[r²SCAN + SOC] NaCuTe (space group P4/nmm): undoped Seebeck coefficient with scattering by density of states (600 K) = -893 μV/K, undoped Seebeck coefficient with scattering by density of states (900 K) = -603 μV/K
[r²SCAN + SOC] Ga3PTe3 (space group Cm, #8) (remark: The undoped crystal's own electrons and holes change the coefficient by 10 μV/K or more up to 10¹⁹ per cm³ at 300 K, up to 10²⁰ at 600 K and up to 10²⁰ at 900 K, and the second set's often at heavier doping and lower temperature too. Those values, of which some even have their sign reversed, hang on the gap, and on giving electrons and holes the same relaxation time. r2SCAN usually makes a gap too narrow. HSE06 gives these bands a gap of 0.38 eV): undoped Seebeck coefficient with scattering by density of states (300 K) = -103 μV/K, undoped Seebeck coefficient with scattering by density of states (600 K) = -75 μV/K, undoped Seebeck coefficient with scattering by density of states (900 K) = -72 μV/K
[r²SCAN + SOC] B1 indium nitride (remark: The undoped crystal's own electrons and holes change the coefficient by 10 μV/K or more up to 10¹⁹ per cm³ at 600 K and up to 10²⁰ at 900 K, and the second set's often at heavier doping and lower temperature too. Those values, of which some even have their sign reversed, hang on the gap, and on giving electrons and holes the same relaxation time. r2SCAN usually makes a gap too narrow. HSE06 gives these bands a gap of 0.96 eV): undoped Seebeck coefficient with scattering by density of states (300 K) = -556 μV/K, undoped Seebeck coefficient with scattering by density of states (600 K) = -226 μV/K, undoped Seebeck coefficient with scattering by density of states (900 K) = -137 μV/K
[HSE06 + SOC] PdSe6Br2 (space group P-1, #2): undoped Seebeck coefficient with scattering by density of states (900 K) = 101 μV/K
[HSE06 + SOC] Ta3Ru5B2 (space group P4/mbm): undoped Seebeck coefficient with scattering by density of states (300 K) = -9 μV/K, undoped Seebeck coefficient with scattering by density of states (600 K) = -20 μV/K, undoped Seebeck coefficient with scattering by density of states (900 K) = -28 μV/K
[HSE06] PbCuHo (space group P63mc, #186): undoped Seebeck coefficient with scattering by density of states (300 K) = 7 μV/K, undoped Seebeck coefficient with scattering by density of states (600 K) = 18 μV/K, undoped Seebeck coefficient with scattering by density of states (900 K) = 25 μV/K
[HSE06 + SOC] ordered Bi2Te2.5S0.5 (space group Cm, #8): undoped Seebeck coefficient with scattering by density of states (300 K) = -104 μV/K, undoped Seebeck coefficient with scattering by density of states (600 K) = -83 μV/K, undoped Seebeck coefficient with scattering by density of states (900 K) = -77 μV/K
[r²SCAN + SOC] WRh2O6 (space group P42/mnm, #136) (remark: The undoped crystal's own electrons and holes change the coefficient by 10 μV/K or more up to 10²⁰ per cm³ at 300 K, up to 10²¹ at 600 K and up to 10²¹ at 900 K, and the second set's often at heavier doping and lower temperature too. Those values, of which some even have their sign reversed, hang on the gap, and on giving electrons and holes the same relaxation time. r2SCAN usually makes a gap too narrow. HSE06 gives these bands a gap of 1.21 eV): undoped Seebeck coefficient with scattering by density of states (300 K) = -119 μV/K, undoped Seebeck coefficient with scattering by density of states (600 K) = -91 μV/K, undoped Seebeck coefficient with scattering by density of states (900 K) = -76 μV/K